Simulation summary

With r2SCAN, we obtain for the 189Os Mössbauer spectrum of Pa4OsRh3 in Pmm2 an Os isomer shift relative to a ¹⁸⁹Ir source of -2.71 mm/s.